ZnSe(110) on an AlGaAs2(100) [zincblende (110)] substrate, lattice match 3 by r²SCAN+rVV10 -> work of separation 0.58 J/m², shortest distance across 2.38 Å, interface dipole -0.03 eV